compound, space group, theory, result
Cl₆Co₃O₈Pt₄, P-3, r2SCAN+U+rVV10, cell volume V (21 atoms) 345.9 Å³
GaIn₃SSe₃, P3m1, PET-OMAD-S+D3(BJ) (machine-learned potential), cell volume V 203.2 Å³; number of formula units Z 1
GdVO4, I41/amd, optB88-vdW, cell volume V 333.4 Å³; number of atoms in the cell 24
Li3Tl2Cd6InTe4Se8, P2, r2SCAN+rVV10, cell volume V 708.0 Å³; number of formula units Z 1
GeIn₂N₄Zn, R3m, r2SCAN, cell volume V (hexagonal axes) 292.6 Å³; number of formula units Z 3; volume per atom 12.19 Å³
I₂S₂Ti, P-1, rVV10, cell volume V 286.2 Å³; number of atoms in the cell 10
β-sodium metaaluminate, -, r2SCAN, cell volume V (16 atoms) 196.3 Å³
Cl₄I₂K₂Zr, I4/mmm, r2SCAN+rVV10, cell volume V 581.6 Å³; number of formula units Z 2
rock salt tantalum monocarbide, Fm-3m, PET-MAD-S 1.6 (machine-learned potential), cell volume V 88.81 Å³; number of atoms in the cell 8; volume per atom 11.10 Å³
Cs₂H₆NaV, P-3m1, r2SCAN, cell volume V (Z = 1) 202.5 Å³; volume per atom 20.25 Å³
CaCeIrO₆Sr, P2₁, r2SCAN+U, cell volume V 272.8 Å³; number of formula units Z 2; volume per atom 13.64 Å³
CuFe₃Ni₂Pd, P1, PBEsol, cell volume V 81.06 Å³; number of formula units Z 1
Fe₉Ir₄Rh₃, Pm-3m, r2SCAN, cell volume V 213.6 Å³; number of atoms in the cell 16
Mg₂O₇Te₂, Cm, r2SCAN, cell volume V (22 atoms) 290.2 Å³
As₄S₄Se, C2/c, r2SCAN, cell volume V 1013 Å³; number of formula units Z 4
AsBa₂PSc₂, Imma, PBEsol, cell volume V (24 atoms) 747.4 Å³